First-principles data

According to r2SCAN+rVV10, rhombohedral BiAlO3 (11-20) on cubic SrTiO3 (110) has a shortest distance across the interface of 1.85 angstrom.
According to r2SCAN+rVV10, Fm-3m CoSi2(110) on C2/c BiVO4(010), fit 3 has a shortest distance across the interface of 1.68 angstrom and an interface dipole Δ of -0.0628 eV.
At the r2SCAN+rVV10 level, tetragonal Ti5Si4 (001) on tetragonal PdS (100) shows a shortest distance across the interface of 2.32 angstrom and an interface dipole Δ of -1.56 eV.
At the r2SCAN+rVV10 level, tetragonal CoPt (100) on monoclinic Bi2Se3O10 (100) shows a shortest distance across the interface of 1.83 angstrom and an interface dipole Δ of -2.28 eV.
At the r2SCAN+rVV10 level, Pm-3m NiAl(110) on C2/c GdNbO4(010), fit 2 shows a shortest distance across the interface of 1.89 angstrom and an interface dipole Δ of 1.16 eV.
According to r2SCAN+rVV10, rutile RuO2 (100) on chalcopyrite CuInTe2 (110) has a shortest distance across the interface of 1.94 angstrom and an interface dipole Δ of 0.99 eV.
According to r2SCAN+rVV10, P-62m Yb3Si5(10-10) on P63mc CdBr2(0001) [4H polytype] has a shortest distance across the interface of 3.06 angstrom and an interface dipole Δ of -0.53 eV.
According to r2SCAN+rVV10, I-42d SiO2(100) on F-43m CdSe(110) has a shortest distance across the interface of 1.83 angstrom.
At the r2SCAN+rVV10 level, hexagonal WC (10-10) on TiO2 (100) (P42/mnm) shows a shortest distance across the interface of 2.15 angstrom and an interface dipole Δ of -0.557 eV.
According to r2SCAN+rVV10, MAX-phase V2GaC (0001) on orthorhombic MgSiN2 (010) has a shortest distance across the interface of 1.88 angstrom and an interface dipole Δ of 1.39 eV.
At the r2SCAN+rVV10 level, hexagonal V2AlC (0001) on antiperovskite Sr3BiN (110) shows a shortest distance across the interface of 2.84 angstrom.
According to r2SCAN+rVV10, fcc Pt (110) on tetragonal ZnCN2 (110) has a shortest distance across the interface of 2.09 angstrom and an interface dipole Δ of 0.151 eV.
According to r2SCAN+rVV10, orthorhombic ZrPtGe (100) on perovskite KMgH3 (100) has a shortest distance across the interface of 1.98 angstrom.
According to r2SCAN+rVV10, AlB2-type YSi2 (10-11) on rhombohedral MoS2 (0001) has a shortest distance across the interface of 2.77 angstrom and an interface dipole Δ of -0.48 eV.
According to r2SCAN+rVV10, P63/m Ti3Se4(10-10) on C2/m As2Te3(001) has a shortest distance across the interface of 2.53 angstrom and an interface dipole Δ of -0.616 eV.
According to r2SCAN+rVV10, α-W (110) on monoclinic ScAl3N4 (010) [wurtzite (11-20)] has a shortest distance across the interface of 1.94 angstrom and an interface dipole Δ of 1.73 eV.
At the r2SCAN+rVV10 level, Fd-3m LaNi2(111) on P-3m1 Ni2In3(10-10) shows a shortest distance across the interface of 2.49 angstrom.
According to r2SCAN+rVV10, C49 ZrSi2 (010) on rhombohedral BaGeF6 (10-10) has a shortest distance across the interface of 2.51 angstrom.
At the r2SCAN+rVV10 level, trigonal SiO2 (01-11) on cubic AlSb (110) shows a shortest distance across the interface of 1.74 angstrom.
At the r2SCAN+rVV10 level, cubic SrHg (100) on tetragonal InPS4 (100) shows a shortest distance across the interface of 2.81 angstrom and an interface dipole Δ of -2.28 eV.
At the r2SCAN+rVV10 level, tetragonal YSi2 (001) on tetragonal TmOI (001) shows a shortest distance across the interface of 3.91 angstrom and an interface dipole Δ of 0.46 eV.
According to r2SCAN+rVV10, hexagonal MnAs (10-10) on cubic ZnSe (100) has a shortest distance across the interface of 2.45 angstrom and an interface dipole Δ of -1.43 eV.
At the r2SCAN+rVV10 level, Pm-3m PdCu3(100) on Fd-3m Y2Ti2O7(100) shows a shortest distance across the interface of 1.93 angstrom and an interface dipole Δ of 0.70 eV.
At the r2SCAN+rVV10 level, tetragonal Pd4Se (001) on tetragonal BaO2 (001) shows a shortest distance across the interface of 2.19 angstrom and an interface dipole Δ of 1.20 eV.
At the r2SCAN+rVV10 level, CsCl-type TmTl (100) on orthorhombic InS (100), fit 2 shows a shortest distance across the interface of 2.56 angstrom and an interface dipole Δ of -2.44 eV.
According to r2SCAN+rVV10, rhombohedral PdCoO2 (0001) on triclinic In4Sn3O12 (001) has a shortest distance across the interface of 2.00 angstrom and an interface dipole Δ of -0.615 eV.
According to r2SCAN+rVV10, Fm-3m ZrN(100) on P63mc ZnO(10-10) has a shortest distance across the interface of 2.04 angstrom and an interface dipole Δ of -2.29 eV.
According to r2SCAN+rVV10, monoclinic TaSb2 (20-1) on orthorhombic Sr3P4 (010) has a shortest distance across the interface of 2.64 angstrom and an interface dipole Δ of 1.73 eV.
According to r2SCAN+rVV10, fcc Pt (111) on rhombohedral B6As (10-11), fit 2 has a shortest distance across the interface of 2.12 angstrom and an interface dipole Δ of -0.0297 eV.
According to r2SCAN+rVV10, cubic LaSn3 (111) on rhombohedral Sb2Te3 (0001) has a shortest distance across the interface of 3.34 angstrom and an interface dipole Δ of -0.45 eV.
According to r2SCAN+rVV10, tetragonal Sn (100) on monoclinic NbAs2 (001), fit 4 has a shortest distance across the interface of 2.82 angstrom and a work function of Sn minus that of NbAs2 of 0.0875 eV.
According to r2SCAN+rVV10, P4/mcc TaTe4(100) on Fm-3m MgO(100) has a shortest distance across the interface of 3.13 angstrom and an interface dipole Δ of 0.0584 eV.